{"compound": "orthorhombic MgPd6Ga", "space_group": "Cmmm, No. 65", "method": "DFT (r2SCAN)", "density of electronic states at ε_F [per eV per atom]": 0.56}